Crystal  Space group  Theory  Remark  Result
cubic intermetallic YSc7  Fm-3m, #225  r2SCAN  -  cell volume 841.9 Å³; number of formula units Z 4
monoclinic HfWN2O2  C2/m, #12  MACE-MPA-0+D3(BJ) (machine-learned potential)  -  cell volume (Z = 4) 341.1 Å³; volume per atom 14.21 Å³
Ce2MnSe4  P21  r2SCAN  -  cell volume (14 atoms) 377.2 Å³
rhombohedral Sn2GePb2  R-3m, #166  r2SCAN  -  cell volume (hexagonal axes) 1057 Å³; number of atoms in the cell 30
HfZr3NbN5  Imm2  PBEsol  -  cell volume (Z = 2) 229.0 Å³
Ag3Ni2PtO6  C2/m  r2SCAN+U  -  cell volume (24 atoms) 295.4 Å³; volume per atom 12.31 Å³
Sc3NiPd2Al3  P-62m  r2SCAN  -  cell volume (9 atoms) 152.1 Å³
Co2Ag2SiGe3  Pm  PBE  -  cell volume 126.0 Å³; number of formula units Z 1
trigonal intermetallic RuCoNiAl6  P3m1, #156  PBE  -  cell volume 141.9 Å³; number of atoms in the cell 9
HfFeAs  P-62m  PBEsol  not the ground state  cell volume 131.7 Å³; number of atoms in the cell 9
monoclinic Au2HgSiSSe3  Cm, #8  HSE06  -  cell volume 421.3 Å³; number of atoms in the cell 16
rhombohedral intermetallic TaAl5  R-3c, #167  PBE  -  cell volume (hexagonal axes) 587.8 Å³; number of atoms in the cell 36